DFT results

[rVV10] BiIn3Te6 [P21/m, No. 11], two-dimensional crystal, 2-layer stack: cleavage energy = 0.44 J/m2
[rVV10] Mo2SSe3 [Pmc21, No. 26], two-dimensional crystal, 2-layer stack: cleavage energy = 0.48 J/m2
[r2SCAN+D3(BJ)] NaH2I [P21/m, No. 11], two-dimensional crystal, 2-layer stack: cleavage energy = 0.08 J/m2
[r2SCAN+D3(BJ)] Sn4PtS10 [C2/m, No. 12], two-dimensional crystal, 2-layer stack: cleavage energy = 0.31 J/m2
[PET-OMAD-S+D3(BJ) (machine-learned potential)] H3CdSI3 [P1, No. 1], two-dimensional crystal, 1L: cleavage energy = 0.22 J/m2
[SCAN+rVV10] HfS2Br2 [C2/m], sheet, 1 layer: cleavage energy = 0.19 J/m2
[HSE06+D3] SnTeS4 [C2/m, No. 12], two-dimensional crystal, 2-layer stack: cleavage energy = 0.22 J/m2
[HSE06+D3] Zr2S3Se [Pmn21], sheet, 2 layers: cleavage energy = 0.24 J/m2